| Crystal | Symmetry | Method | Result |
|---|---|---|---|
| GeIBr2 | C2/m | r2SCAN+D3(BJ) | cell volume (Z = 4) 610.5 Å³ |
| Sn4AsI5 | C2/m | GGA-PBEsol | volume of the conventional unit cell (Z = 2) 718.6 Å³; volume per atom 35.93 Å³ |
| W2TaMo | Ama2 | GGA-PBE | unit cell volume (16 atoms) 270.4 Å³ |
| MgGa2Te4 | I-4 | HSE | unit-cell volume (14 atoms) 457.8 Å³ |